AlAsTe (space group Pca21) was studied in DFT-r2SCAN, where its vibrational free energy (50 K) equals 32 meV/atom, its vibrational free energy (100 K) equals 28 meV/atom, its vibrational free energy (200 K) equals 9 meV/atom, its vibrational free energy (298 K) equals -20 meV/atom, its vibrational free energy (600 K) equals -153 meV/atom and its vibrational free energy (1000 K) equals -388 meV/atom.
Within DFT-HSE06, a disordered solid solution of Cu2CdSn0.333Ge0.667Se4 (space group I-42m, No. 121) is found to have a computed band gap with spin-orbit coupling of 0.75 eV and a computed gap bowing of 0.05 eV.